First-principles data

monoclinic RbRh(PO4)2 (space group #12) | r²SCAN | closest P–O contact distance: 1.48 Å | closest Rh–O contact distance: 1.94 Å | closest Rb–O contact distance: 2.93 Å
BaSi2-type barium digermanide, N_Ge, 4c site (0.2, 0.25, 0.46), most favorable growth conditions for this defect | r²SCAN with HSE06 band edges | formation energy (EF = Eg/2): 1.70 eV
monoclinic Fe2PuI8 (space group #12) | r²SCAN+U+rVV10 | hull distance: 68 meV/atom | crystal density: 5.20 g/cc | formation enthalpy with spin-orbit coupling: -0.669 eV per atom
LaBiCu2O2S2 (space group P4mm), Cu vacancy, in the growth that favours it most | r²SCAN with HSE06 band edges | formation energy (EF = Eg/2): 0.30 eV
orthorhombic TlAgCd2F8 (space group #47) | r²SCAN | DOS at the Fermi level (SOC included): 0.13 per eV per atom
tetragonal Sc5Zn2Sb (space group #140) | r²SCAN | number of electrons per f.u. not assigned to any atom: 0.31
orthorhombic Cu3MnSe2S2 (space group #35) | r²SCAN | conduction-band effective mass: 2.70 mₑ
hexagonal Ti10Ga3As3 (space group #189), (10-12) surface | r²SCAN | electron work function: 4.11 eV
monoclinic K3Ca2NpSe6 (space group #12) | r²SCAN+rVV10 | spacing between the uppermost valence band and the next one of like spin: 0.08 eV
tetragonal Ba2Ag2NiO2Se2 (space group #139), (105) surface, top layer half a layer of O, then Ag | r²SCAN | magnetic moment within the atomic spheres of the uppermost Ni atoms: 1.36 μ_B
monoclinic ordered Cd0.8Hg0.2S0.8Se0.2 (space group #8), (010) surface, 8.3 Å thick | HISS | E_vac − E_CBM: 4.08 eV
Th2Cu (space group I4/mcm) | r²SCAN | electronic DOS at the Fermi energy: 1.10 per eV per atom